Calculations on Al3InY4 in P4/mmm with DFT-r2SCAN yield a reflectivity for light of wavelength 450 nm of 60 %, a reflectivity for light of wavelength 550 nm of 62 %, a reflectivity for light of wavelength 633 nm of 61 % and a reflectivity for light of wavelength 650 nm of 61 %. With PBEsol + spin-orbit coupling, we obtain for Zn3IrSc3Ge2 in P-62m a vF,rms of 0.34 ×10⁶ m/s, a ħω_ln of 14 meV, an α²F(ω)/ω-weighted RMS phonon energy of 18 meV, a λ⟨(ħω)²⟩ of 130 meV², an energy below which phonons contribute 50% of the EPC constant λ of 17 meV and a highest phonon energy ħω_max of 32 meV. With DFT-PBEsol, we obtain for FeSi-type ruthenium monosilicide (+3% uniaxial strain along [001], other dimensions held) a lowest q = 0 optical phonon frequency ν_opt (minus sign if imaginary) of 157.4 1/cm. With r2SCAN+U, we obtain for PaCrHg2O6 in R-3 a Hg 5d PDOS per atom integrated over occupied states of 9.9, a centroid of the occupied Hg 5d PDOS (E_VBM = 0) of -5.92 eV, a Cr 3d PDOS per atom integrated over occupied states of 4.0, a centroid of the occupied Cr 3d PDOS (E_VBM = 0) of -2.07 eV, a Pa 6d PDOS per atom integrated over occupied states of 1.8 and a centroid of the occupied Pa 6d PDOS (E_VBM = 0) of -4.23 eV.